First-principles data

Q: What does LDA give for Sn3P4 (P-43m, No. 215) (+1.6% biaxial strain in the (111) plane)?
A: The mean electron effective mass is 0.31 electron masses.

Q: What does optB88-vdW give for RbAlSe2O8 (P-3m1, No. 164) (at 8 GPa)?
A: The mean electron effective mass is 0.52 electron masses.

Q: What does r2SCAN+rVV10 give for MgPb3S3Se (Cm)?
A: The mean electron effective mass is 0.25 electron masses.

Q: What does r2SCAN+D3(BJ)-ATM+SOC give for In2TeS4 (C2/m, No. 12)?
A: The mean electron effective mass is 0.35 electron masses.